According to r2SCAN+rVV10, amorphous Hf0.76Si0.24O2 (remark: a learned potential made the glass; this method failed its lab check; its conductivities tend to be low) has an Allen–Feldman thermal conductivity κAF at T = 600 K of 0.845 W/(m K).

According to r2SCAN+rVV10, amorphous Sb0.34Se0.37S0.29 (remark: a learned potential made the glass; this method failed its lab check; its conductivities tend to be low) has an Allen–Feldman thermal conductivity κAF at T = 600 K of 0.174 W/(m K).

According to r2SCAN+rVV10, amorphous As0.14Te0.54S0.32 (remark: a learned potential made the glass; this method failed its lab check; its conductivities tend to be low) has an Allen–Feldman thermal conductivity κAF at T = 600 K of 0.146 W/(m K).

According to r2SCAN+rVV10, amorphous Ta0.77Ti0.16Nb0.07O2.42 (remark: a learned potential made the glass; this method failed its lab check; its conductivities tend to be low) has an Allen–Feldman thermal conductivity κAF at T = 100 K of 0.368 W/(m K), an Allen–Feldman thermal conductivity κAF at T = 150 K of 0.503 W/(m K), an Allen–Feldman thermal conductivity κAF at T = 200 K of 0.600 W/(m K), an Allen–Feldman thermal conductivity κAF at T = 250 K of 0.671 W/(m K), an Allen–Feldman thermal conductivity κAF at T = 400 K of 0.794 W/(m K) and an Allen–Feldman thermal conductivity κAF at T = 500 K of 0.836 W/(m K).

At the r2SCAN+rVV10 level, amorphous Si0.4Al0.31Hf0.29O1.845 (remark: a learned potential made the glass; this method failed its lab check; its conductivities tend to be low) shows an Allen–Feldman thermal conductivity κAF at T = 600 K of 0.893 W/(m K).

According to r2SCAN+rVV10, amorphous Zn0.69W0.19Sn0.12O1.5 (remark: a learned potential made the glass; this method failed its lab check; its conductivities tend to be low) has an Allen–Feldman thermal conductivity κAF at T = 100 K of 0.412 W/(m K), an Allen–Feldman thermal conductivity κAF at T = 150 K of 0.525 W/(m K), an Allen–Feldman thermal conductivity κAF at T = 200 K of 0.599 W/(m K), an Allen–Feldman thermal conductivity κAF at T = 250 K of 0.649 W/(m K), an Allen–Feldman thermal conductivity κAF at T = 400 K of 0.728 W/(m K) and an Allen–Feldman thermal conductivity κAF at T = 500 K of 0.753 W/(m K).

According to r2SCAN+rVV10, amorphous Hf0.59Si0.29Y0.12O1.94 (remark: a learned potential made the glass; this method failed its lab check; its conductivities tend to be low) has an Allen–Feldman thermal conductivity κAF at T = 600 K of 0.834 W/(m K).

At the r2SCAN+rVV10 level, amorphous SiAlOxNy (Si:Al = 70:30, O:N = 65:35) (remark: a learned potential made the glass; this method failed its lab check; its conductivities tend to be low) shows an Allen–Feldman thermal conductivity κAF at T = 100 K of 0.469 W/(m K), an Allen–Feldman thermal conductivity κAF at T = 150 K of 0.717 W/(m K), an Allen–Feldman thermal conductivity κAF at T = 200 K of 0.902 W/(m K), an Allen–Feldman thermal conductivity κAF at T = 250 K of 1.04 W/(m K), an Allen–Feldman thermal conductivity κAF at T = 400 K of 1.28 W/(m K) and an Allen–Feldman thermal conductivity κAF at T = 500 K of 1.37 W/(m K).

At the r2SCAN+rVV10 level, amorphous In50Sn28Al16Zn6 oxide (remark: a learned potential made the glass; this method failed its lab check; its conductivities tend to be low) shows an Allen–Feldman thermal conductivity κAF at T = 600 K of 0.885 W/(m K).

At the r2SCAN+rVV10 level, amorphous O0.6364La0.1818Si0.1818 (remark: a learned potential made the glass; this method failed its lab check; its conductivities tend to be low) shows an Allen–Feldman thermal conductivity κAF at T = 600 K of 0.713 W/(m K).

According to r2SCAN+rVV10, amorphous Hf0.64Lu0.36O1.82 (remark: a learned potential made the glass; this method failed its lab check; its conductivities tend to be low) has an Allen–Feldman thermal conductivity κAF at T = 600 K of 0.934 W/(m K).

At the r2SCAN+rVV10 level, a-(TiO2)0.575(SiO2)0.276(La2O3)0.075(Nb2O5)0.075 (remark: a learned potential made the glass; this method failed its lab check; its conductivities tend to be low) shows an Allen–Feldman thermal conductivity κAF at T = 600 K of 1.05 W/(m K).

At the r2SCAN+rVV10 level, amorphous YScZrHfOxNy (Y:Sc:Zr:Hf = 63:21:9:7, O:N = 75:25) (remark: a learned potential made the glass; this method failed its lab check; its conductivities tend to be low) shows an Allen–Feldman thermal conductivity κAF at T = 600 K of 1.03 W/(m K).

According to r2SCAN+rVV10, amorphous In0.52Si0.28W0.2O1.94 (remark: a learned potential made the glass; this method failed its lab check; its conductivities tend to be low) has an Allen–Feldman thermal conductivity κAF at T = 100 K of 0.344 W/(m K), an Allen–Feldman thermal conductivity κAF at T = 150 K of 0.438 W/(m K), an Allen–Feldman thermal conductivity κAF at T = 200 K of 0.500 W/(m K), an Allen–Feldman thermal conductivity κAF at T = 250 K of 0.542 W/(m K), an Allen–Feldman thermal conductivity κAF at T = 400 K of 0.613 W/(m K) and an Allen–Feldman thermal conductivity κAF at T = 500 K of 0.637 W/(m K).

At the r2SCAN+rVV10 level, amorphous In0.53Ge0.28Ga0.19O1.64 (remark: a learned potential made the glass; this method failed its lab check; its conductivities tend to be low) shows an Allen–Feldman thermal conductivity κAF at T = 600 K of 0.809 W/(m K).

At the r2SCAN+rVV10 level, amorphous Al0.58Si0.42O1.71 (remark: a learned potential made the glass; this method failed its lab check; its conductivities tend to be low) shows an Allen–Feldman thermal conductivity κAF at T = 600 K of 1.36 W/(m K).

At the r2SCAN+rVV10 level, amorphous Sn0.34Ga0.28Zn0.26Si0.12O1.6 (remark: a learned potential made the glass; this method failed its lab check; its conductivities tend to be low) shows an Allen–Feldman thermal conductivity κAF at T = 100 K of 0.433 W/(m K), an Allen–Feldman thermal conductivity κAF at T = 150 K of 0.566 W/(m K), an Allen–Feldman thermal conductivity κAF at T = 200 K of 0.654 W/(m K), an Allen–Feldman thermal conductivity κAF at T = 250 K of 0.714 W/(m K), an Allen–Feldman thermal conductivity κAF at T = 400 K of 0.807 W/(m K) and an Allen–Feldman thermal conductivity κAF at T = 500 K of 0.836 W/(m K).

According to r2SCAN+rVV10, amorphous ZrLaOxNy (Zr:La = 70:30, O:N = 80:20) (remark: a learned potential made the glass; this method failed its lab check; its conductivities tend to be low) has an Allen–Feldman thermal conductivity κAF at T = 100 K of 0.441 W/(m K), an Allen–Feldman thermal conductivity κAF at T = 150 K of 0.608 W/(m K), an Allen–Feldman thermal conductivity κAF at T = 200 K of 0.724 W/(m K), an Allen–Feldman thermal conductivity κAF at T = 250 K of 0.804 W/(m K), an Allen–Feldman thermal conductivity κAF at T = 400 K of 0.926 W/(m K) and an Allen–Feldman thermal conductivity κAF at T = 500 K of 0.961 W/(m K).

According to r2SCAN+rVV10, amorphous Si0.39Te0.61 (remark: a learned potential made the glass; this method failed its lab check; its conductivities tend to be low) has an Allen–Feldman thermal conductivity κAF at T = 100 K of 0.115 W/(m K), an Allen–Feldman thermal conductivity κAF at T = 150 K of 0.123 W/(m K), an Allen–Feldman thermal conductivity κAF at T = 200 K of 0.128 W/(m K), an Allen–Feldman thermal conductivity κAF at T = 250 K of 0.130 W/(m K), an Allen–Feldman thermal conductivity κAF at T = 400 K of 0.134 W/(m K) and an Allen–Feldman thermal conductivity κAF at T = 500 K of 0.135 W/(m K).

According to r2SCAN+rVV10, amorphous Ti0.84Te0.16O2 (remark: a learned potential made the glass; this method failed its lab check; its conductivities tend to be low) has an Allen–Feldman thermal conductivity κAF at T = 600 K of 1.22 W/(m K).

At the r2SCAN+rVV10 level, amorphous Si82Ge10Ca8 oxide (remark: a learned potential made the glass; the cells have voids; this method failed its lab check; its conductivities tend to be low) shows an Allen–Feldman thermal conductivity κAF at T = 100 K of 0.448 W/(m K), an Allen–Feldman thermal conductivity κAF at T = 150 K of 0.610 W/(m K), an Allen–Feldman thermal conductivity κAF at T = 200 K of 0.720 W/(m K), an Allen–Feldman thermal conductivity κAF at T = 250 K of 0.798 W/(m K), an Allen–Feldman thermal conductivity κAF at T = 400 K of 0.936 W/(m K) and an Allen–Feldman thermal conductivity κAF at T = 500 K of 0.986 W/(m K).

According to r2SCAN+rVV10, amorphous Ge0.5Si0.11Se0.39 (remark: a learned potential made the glass; this method failed its lab check; its conductivities tend to be low) has an Allen–Feldman thermal conductivity κAF at T = 100 K of 0.194 W/(m K), an Allen–Feldman thermal conductivity κAF at T = 150 K of 0.211 W/(m K), an Allen–Feldman thermal conductivity κAF at T = 200 K of 0.218 W/(m K), an Allen–Feldman thermal conductivity κAF at T = 250 K of 0.222 W/(m K), an Allen–Feldman thermal conductivity κAF at T = 400 K of 0.226 W/(m K) and an Allen–Feldman thermal conductivity κAF at T = 500 K of 0.227 W/(m K).

According to r2SCAN+rVV10, amorphous Zn49In39Al12 oxide (remark: a learned potential made the glass; this method failed its lab check; its conductivities tend to be low) has an Allen–Feldman thermal conductivity κAF at T = 600 K of 0.820 W/(m K).

At the r2SCAN+rVV10 level, amorphous carbon-hydrogen (90 at.% C and 10 at.% H, density 2.588 g/cm³) (remark: a learned potential made the glass; this method failed its lab check; its conductivities tend to be low) shows an Allen–Feldman thermal conductivity κAF at T = 600 K of 2.90 W/(m K).